First-principles data

Compound, Space group, Functional, Remark, Result
HoRu3C, Pm-3m, DFT (r2SCAN), -, volume of the unit cell (Z = 1) 70.20 Å³; volume per atom 14.04 Å³
ZnHg2S2Se, C2, DFT-PBEsol, -, volume of the unit cell 266.9 Å³; number of atoms in the cell 12
Ru3NiSi2, P-4m2, DFT (LDA), -, volume of the unit cell 81.46 Å³; number of atoms in the cell 6; volume per atom 13.58 Å³
BaAg2Au9, R-3m, DFT (r2SCAN), -, volume of the unit cell (hexagonal axes) 738.7 Å³; number of atoms in the cell 36
In4NPAs2, P-4m2, SCAN, -, volume of the unit cell (Z = 1) 190.9 Å³
VGe, P213, DFT (r2SCAN), -, volume of the unit cell (Z = 4) 113.5 Å³; volume per atom 14.19 Å³
Ca2FeMoO6, P4/mmm, DFT (r2SCAN), doubtful, volume of the unit cell 118.4 Å³; number of formula units Z 1; volume per atom 11.84 Å³
CsKMo2S6, P1, DFT (r2SCAN), -, volume of the unit cell 285.2 Å³; number of formula units Z 1
TlIn11(PF6)12, P-3m1, DFT (r2SCAN), -, volume of the unit cell (Z = 1) 1440 Å³
CdZn3S2Se2, P3m1, AM05+U, -, volume of the unit cell (8 atoms) 175.8 Å³
silver thioarsenate (Ag3AsS4), I-42m, DFT (r2SCAN), -, volume of the unit cell 363.9 Å³; number of formula units Z 2
dihafnium nitride (Hf2N), Pnnm, DFT-PBEsol, -, volume of the unit cell 90.22 Å³; number of atoms in the cell 6